Calculations on stannite Ag2ZnGeS4 with PET-MAD-S 1.6 (machine-learned potential) yield a bulk modulus of 60 GPa.